Computed values

- HfPtAl (P-62c): r2SCAN Vzz(Al) 1.06 ×10²¹ V/m², quadrupole asymmetry parameter for aluminum 0.43
- ordered BeTe0.5Se0.5 (I-42d): diffusion Monte Carlo on cohesion (with LDA's fixed nodes, against r2SCAN) change in cohesive energy on going from DFT to diffusion QMC -0.10 eV per atom
- ordered Mg0.25Cd0.25Zn0.5Te (I-42m): r2SCAN temperature coefficient of the band gap at 300 K -0.49 meV/K, zero-point motion correction to the bandgap -65 meV, Eg(300 K) − Eg(static lattice) -176 meV, thermal shift of the energy gap on going from 0 to 300 K -111 meV, average high-frequency dielectric constant ε∞ 6.90
- Zr5Ga2Sb (I4/mcm): r2SCAN shear elastic modulus 64.6 GPa, E-modulus 164 GPa, Poisson ratio (ν) 0.27, crystal density 7.14 g/cm3, bulk modulus 118 GPa, universal anisotropy index A^U 0.06
- NbMnP (Pnma): r2SCAN shear elastic modulus 119 GPa, E-modulus 293 GPa, Poisson ratio (ν) 0.23, crystal density 7.34 g/cm3, bulk modulus 181 GPa, universal anisotropy index A^U 0.30
- V5SiB2 (I4/mcm): r2SCAN g(EF) 0.42 per eV per atom
- ordered CaZr0.5Ti0.5SiO5 (P-1): r2SCAN rms displacement u_rms of Ca along [100] at T = 298 K 0.088 Å, root-mean-square displacement of calcium atoms along b at 298 K 0.077 Å, rms displacement of Ca along c at 298 K 0.145 Å, rms displacement u_rms of Zr along [100] at T = 298 K 0.072 Å, root-mean-square displacement of zirconium atoms along b at 298 K 0.063 Å, rms displacement of Zr along c at 298 K 0.063 Å
- cubic NaBr(110)/cubic Sc2O3(110) heterojunction: r2SCAN+rVV10 with HSE06 band edges hole barrier from the film into the substrate 0.421 eV, electron barrier from the substrate into the film 0.0725 eV
- C12H22N6O10 (P-1): r2SCAN+rVV10 avg. Bader charge (C) 0.66 e, avg. Bader charge (H) 0.33 e, avg. Bader charge (O) -0.75 e, avg. Bader charge (N) -1.27 e
- Ca2Ti3O8 (P63mc): r2SCAN + spin-orbit coupling valence-band spin-splitting energy 0.00 meV, conduction-band spin splitting Δc 0.00 meV
- V3RhN (Pm-3m): r2SCAN CIELAB chroma 3, CIE 1976 lightness (L*) 81, a* 3, CIELAB yellow-blue coordinate b* -1, minimum ħω_p over polarizations 3.46 eV, plasma frequency anisotropy ωp,mid/ωp,max along the principal axes 1
- HfMn2As2 (I4/mmm): vdW-DF3-opt2 computed energy gap 0.0 eV
- RbNa2I3 (Immm): r2SCAN+rVV10 effective hole mass parallel to a 0.56 mₑ, hole effective mass along the b axis 5.2 mₑ
- Li4IrO5 (P-1): r2SCAN electron effective mass for density of states calculations 13 mₑ, conduction band effective density of states Nc at 300 K 1.2e+21 cm⁻³, ΔE to next CB (same spin) 0.00 eV, valence-band hole effective mass 11 mₑ, m*_DOS,h 7.7 mₑ, effective valence band density of states (300 K) 5.3e+20 cm⁻³
- Mg3ZnCd2S4Se2 (P1): GW (G₀W₀@r2SCAN) computed energy gap 3.7 eV
- CsAgMoCl6 (P312): r2SCAN+U+rVV10 Curie point temperature 6.8 K, TMF 12 K, paramagnetic Curie–Weiss temperature 12 K, spin-wave bandwidth 4.6 meV, spin stiffness D 11 meV Å², exchange stiffness A 0.03 pJ/m